First-principles data

Q: What does r2SCANh give for In3AlP2As2 in Fmm2?
A: The cell volume V is 811.0 Å³, the number of formula units Z is 4 and the volume per atom is 25.34 Å³.